r²SCAN predicts that Au3Pt3Hf2 [R32] has a mean atomic volume of 17.4 Å3/atom.
PBEsol+DMFT at 600 K with a fixed double counting, paramagnetic predicts that Mn3OF5 [C2/m] (double counting: fixed, bands: pbesol, kelvin: 600) has a charge gap of the paramagnetic DMFT solution of 1.77 eV, a maximum single-axis long-lived local moment of the paramagnetic phase from DMFT of 4.91 μB and a largest DMFT instantaneous on-site magnetic moment (z component) of 4.92 μB.
r²SCAN predicts that TiLaSi3 [P6_3/mmc] has a real part of the dielectric constant at a wavelength of 633 nm of 7.6 and an imaginary relative permittivity (2nk) at 633 nm of 17.
r²SCAN predicts that the (101) facet of Be2Hg16GdLiSe20 [P-4] has a surface formation energy of 0.24 J m-2.